Simulation summary

- NaCuSe (sodium copper selenide) (P4/nmm, No. 129): r2SCAN meta-GGA Fröhlich α_e 0.62, large-polaron binding energy E_p (electrons) 13.5 meV, Fröhlich α_h 1.59, Fröhlich polaron binding energy for holes 35.1 meV, average LO phonon energy 21 meV, electronic dielectric constant used for the polaron calculation 7.17
- Mo2TiCN2 (P-6m2, No. 187): r2SCAN meta-GGA formation energy per atom -0.88 eV per atom
- NaTh2As3 (sodium thorium arsenide) (Immm, No. 71): r²SCAN+rVV10 effective hole mass m_h* along the direction of largest mass 0.73 m₀, VB1–VB2 splitting at the VBM 0.44 eV, minimum interband spacing to the next-higher band over near-edge electron states 1.26 eV, minimum energy spacing between the highest and second-highest valence bands near the band edge 0.03 eV, averaged effective mass of the heavier carrier type (electron or hole) 0.57 m₀, contrast between electron and hole directions 4.6
- RuO2 (P42/mnm): DFT (PBEsol) a 4.466 Å, cell parameter along the c axis 3.092 Å, ρ 7.166 g/cm^3, mean NN distance 1.933 Å, minimum first-shell distance around Ru 1.933 Å, longest Ru–neighbour distance in the first coordination sphere 1.972 Å; vs experimental value: a = 4.49, c = 3.11 Å (tetragonal), density = 6.97 g/cm³ (rutile)
- BeBaGeO4 (Cm, No. 8): r2SCAN meta-GGA ρ 4.65 g/cm^3, cohesion energy 5.64 eV per atom
- 3C-SiC (F-43m, No. 216), +1.5% biaxial strain parallel to (110): GLLB-SC electron effective mass 0.31 m₀; vs experimental value: unstrained SiC (3C, F-43m): electron mass = 0.32 m_e (conductivity)
- Pd5In6 intermetallic (P4/mmm, No. 123): DFT (PBE) magnetic moment 0.00 μ_B/atom
- TiVGe (titanium vanadium germanide) (P4/nmm, No. 129): r2SCAN meta-GGA magnetic moment 0.00 μ_B/atom